rhombohedral BaSiF₆ (11-20)/rhombohedral CuRhO₂ (01-12) | r²SCAN+rVV10 | work of separation 0.891 J/m2 | shortest nearest-neighbor distance across the interface 2.17 Å | interface dipole -0.0206 eV
cubic Mg₂Ge (111)/rhombohedral Bi₂Te₃ (0001) | r²SCAN+rVV10 | work of separation 0.573 J/m2 | shortest nearest-neighbor distance across the interface 2.92 Å
Ta-terminated Ta₂N (0001) (ε-Fe2N type)–Sb (0001) interface | r²SCAN+rVV10 | work of separation 2.76 J/m2 | W_ad (capped at 2γ_metal) 0.60 J/m2 | contact angle 0 degrees | equilibrium interface separation d_eq 2.15 Å
Pnnm CrB4(100) on F-43m AlSb(110) | r²SCAN+rVV10 (remark: this method failed a lab check: work of separation) | work of separation 2.67 J/m2
cubic Sc₃InN (110)/fcc Cu (111), fit 2 | r²SCAN+rVV10 | work of separation 2.28 J/m2 | shortest nearest-neighbor distance across the interface 2.34 Å | contact potential difference Φ(Sc₃InN) − Φ(Cu) -2.03 eV
P-3m1 Sb2Te(0001) on R3m GeTe(11-20) | r²SCAN+rVV10 (remark: this method failed a lab check: work of separation) | work of separation 0.334 J/m2
R3m MoS2(0001) on R-3 ZnSnF6(01-12) | r²SCAN+rVV10 | work of separation 0.19 J/m2 | shortest nearest-neighbor distance across the interface 2.92 Å | interface dipole -0.18 eV
BeO (11−20) (wurtzite type)–Co (0001) interface | r²SCAN+rVV10 (remark: this method failed a lab check: a work of adhesion's change between two substrates) | work of separation 0.82 J/m2 | W_ad (capped at 2γ_metal) 0.82 J/m2 | contact angle 133 degrees
tetragonal MoO₂ (100)/cubic SrMg (110) | r²SCAN+rVV10 | work of separation 2.16 J/m2 | shortest nearest-neighbor distance across the interface 2.01 Å | contact potential difference Φ(MoO₂) − Φ(SrMg) 3.25 eV
tetragonal CuAl₂ (101)/B1 MgO (100) | r²SCAN+rVV10 (remark: this method failed a lab check: work of separation) | work of separation 0.72 J/m2
Sn(100) on Sr-ended SrHfO3(010) (orthorhombic perovskite structure) | r²SCAN+rVV10 (remark: this method failed a lab check: a work of adhesion's change between two substrates) | work of separation 0.61 J/m2 | W_ad (capped at 2γ_metal) 0.61 J/m2 | contact angle 88 degrees
Mn5Si3-type Ti₅Si₃ (0001)/cubic Ir (111) | r²SCAN+rVV10 | work of separation 5.69 J/m2 | shortest nearest-neighbor distance across the interface 2.41 Å | contact potential difference Φ(Ti₅Si₃) − Φ(Ir) -2.52 eV
cubic CoSi₂ (111)/NaCl-type KI (100) | r²SCAN+rVV10 (remark: this method failed a lab check: work of separation) | work of separation 0.31 J/m2
chalcopyrite CuInTe₂ (110)/cubic InAs (110) | r²SCAN+rVV10 | work of separation 1.14 J/m2 | distance between the closest film and substrate atoms 2.34 Å | interface dipole 0.04 eV
AlB2-type ThNi₂ (10-11)/rhombohedral Ga₂O₃ (01-12) | r²SCAN+rVV10 (remark: this method failed a lab check: work of separation) | work of separation 2.68 J/m2
tetragonal AlInAs₂ (100) [zincblende (110)]/trigonal HfSe₂ (0001) | r²SCAN+rVV10 | work of separation 0.23 J/m2 | shortest nearest-neighbor distance across the interface 3.31 Å | interface dipole -0.10 eV
Pd(001) on Li3PO4(010) (lithiophosphate structure) | r²SCAN+rVV10 (remark: this method failed a lab check: a work of adhesion's change between two substrates) | work of separation 0.77 J/m2 | W_ad (capped at 2γ_metal) 0.77 J/m2 | contact angle 129 degrees
orthorhombic WP₂ (021)/tetragonal CuMnAs (100) | r²SCAN+rVV10 | work of separation 1.68 J/m2 | shortest nearest-neighbor distance across the interface 2.27 Å | contact potential difference Φ(WP₂) − Φ(CuMnAs) 0.84 eV
Pm-3m ScAl3(111) on Fm-3m Pd(111) | r²SCAN+rVV10 | work of separation 4.42 J/m2 | shortest nearest-neighbor distance across the interface 2.33 Å | contact potential difference Φ(ScAl₃) − Φ(Pd) -0.944 eV
cubic PbTe (100)/rhombohedral ScAlCO (01-12) | r²SCAN+rVV10 | work of separation 0.51 J/m2 | shortest nearest-neighbor distance across the interface 2.53 Å
cubic GaN (100)/cubic ZnSe₂ (100) | r²SCAN+rVV10 | work of separation 2.69 J/m2 | shortest nearest-neighbor distance across the interface 1.99 Å | interface dipole 1.28 eV
tetragonal Sn (100)/P-Ti₃AlC (110), fit 4 | r²SCAN+rVV10 | work of separation 3.31 J/m2 | shortest nearest-neighbor distance across the interface 2.79 Å | contact potential difference Φ(Sn) − Φ(Ti₃AlC) 0.791 eV
tetragonal CrO₂ (100)/orthorhombic HfSi₂ (001) | r²SCAN+rVV10 | work of separation 2.86 J/m2 | shortest nearest-neighbor distance across the interface 1.64 Å | contact potential difference Φ(CrO₂) − Φ(HfSi₂) 2.10 eV
cubic ScAl₃ (111)/hexagonal Sm (0001) | r²SCAN+rVV10 | work of separation 2.48 J/m2 | shortest nearest-neighbor distance across the interface 2.96 Å | contact potential difference Φ(ScAl₃) − Φ(Sm) 1.06 eV
bct In (001)/C49 ZrSi₂ (010) | r²SCAN+rVV10 | work of separation 2.09 J/m2 | shortest nearest-neighbor distance across the interface 2.71 Å
orthorhombic FeP₂ (010)/hexagonal ZnO (10-10) | r²SCAN+rVV10 | work of separation 0.899 J/m2 | shortest nearest-neighbor distance across the interface 1.64 Å | interface dipole 0.716 eV
cubic BaZrO₃ (110)/β-SiB₃ (010) | r²SCAN+rVV10 | work of separation 1.96 J/m2 | shortest nearest-neighbor distance across the interface 1.68 Å | interface dipole -1.29 eV
rhombohedral RbNdO₂ (0001)/hexagonal ZnO (0001)A, fit 2 | r²SCAN+rVV10 | work of separation 0.581 J/m2 | shortest nearest-neighbor distance across the interface 2.81 Å | interface dipole -1.79 eV
face-centered cubic Pb (111)/InSe (0001) [P6₃/mmc] | r²SCAN+rVV10 (remark: this method failed a lab check: work of separation) | work of separation 0.386 J/m2
cubic LaTe (100)/orthorhombic Pd₃B (001) | r²SCAN+rVV10 | work of separation 2.11 J/m2 | shortest nearest-neighbor distance across the interface 2.64 Å | contact potential difference Φ(LaTe) − Φ(Pd₃B) -2.16 eV
B-terminated HfB₂ (0001) (aluminium diboride type)–Cu₃Au (111) interface | r²SCAN+rVV10 | work of separation 3.72 J/m2 | W_ad (capped at 2γ_metal) 3.26 J/m2 | contact angle 0 degrees | equilibrium interface separation d_eq 1.85 Å
Cmcm BaPd(010) on Fm-3m TaN(100) | r²SCAN+rVV10 | work of separation 0.86 J/m2 | shortest nearest-neighbor distance across the interface 2.83 Å | contact potential difference Φ(BaPd) − Φ(TaN) -0.94 eV